Calculated properties

With PET-MAD-S 1.6 (machine-learned potential), we obtain for BiSbO4 [I41/amd] a volume of the unit cell of 380.9 Å³ and a number of atoms in the cell of 24.

With DFT-r2SCAN, we obtain for Pr4As3 [I-43d] a cell volume V (28 atoms) of 753.2 Å³.

Calculations on CoNiSi [Pnma] with DFT-r2SCAN yield a volume of the unit cell (Z = 4) of 127.7 Å³ and a volume per atom of 10.64 Å³.

Calculations on YCuP [P-6m2] with DFT-r2SCAN yield a volume of the conventional unit cell (Z = 1) of 52.64 Å³.

With DFT-r2SCAN, we obtain for Mo2CoP3 [P63/mmc] a unit cell volume (12 atoms) of 162.2 Å³.

With r²SCAN+rVV10, we obtain for Ba3Nb2O7 [Cmmm] a conventional cell volume (Z = 2) of 361.7 Å³.

With r²SCAN+rVV10, we obtain for Cs2NaAcI6 [C2/m] a unit cell volume of 953.6 Å³ and a number of formula units Z of 2.

Calculations on Ag4Cd [Immm] with DFT-PBEsol yield a volume of the unit cell of 172.0 Å³, a number of atoms in the cell of 10 and a volume per atom of 17.20 Å³.

Calculations on Mg2Hg2ZnS5 [Cm] with PBE0+SOC yield a unit cell volume (20 atoms) of 463.2 Å³.

Calculations on K3CrCl5 [Cmcm] with r²SCAN+U+rVV10 yield a cell volume (Z = 4) of 910.4 Å³.

Calculations on Ca3PrPd2Zn2 [P4/mmm] with DFT-r2SCAN yield a volume of the unit cell of 185.4 Å³ and a number of formula units Z of 1.

With DFT-r2SCAN, we obtain for Ge7Si [P3m1] a cell volume of 179.3 Å³ and a number of formula units Z of 1.